1. Ba$_2$CuO$_2$Se (P4/mmm, tetragonal): r2SCAN elastic stiffness constant C$_{11}$ 137 GPa, elastic stiffness constant C$_{12}$ 63.3 GPa, elastic stiffness constant C$_{13}$ 33.6 GPa, elastic stiffness constant C$_{33}$ 102 GPa, elastic stiffness constant C$_{44}$ 33.0 GPa, elastic stiffness constant C$_{66}$ 57.4 GPa
2. Ti2CBi (Pmmn): r2SCAN+rVV10 elastic stiffness constant C$_{11}$ 298 GPa, elastic stiffness constant C$_{12}$ 51.9 GPa, elastic stiffness constant C$_{13}$ 17.5 GPa, elastic stiffness constant C$_{22}$ 239 GPa, elastic stiffness constant C$_{23}$ 23.9 GPa, elastic stiffness constant C$_{33}$ 57.4 GPa
3. SrCoAsO$_6$ (P312, trigonal): r2SCAN+U elastic stiffness constant C$_{11}$ 250 GPa, elastic stiffness constant C$_{12}$ 105 GPa, elastic stiffness constant C$_{13}$ 61.8 GPa, elastic stiffness constant C$_{33}$ 143 GPa, elastic stiffness constant C$_{44}$ 44.6 GPa, elastic stiffness constant C$_{15}$ 22.5 GPa
4. BaZrGe$_3$O$_9$ (P$\bar{6}$c2, hexagonal): r2SCAN elastic stiffness constant C$_{11}$ 141 GPa, elastic stiffness constant C$_{12}$ 60.2 GPa, elastic stiffness constant C$_{13}$ 75.2 GPa, elastic stiffness constant C$_{33}$ 175 GPa, elastic stiffness constant C$_{44}$ 38.7 GPa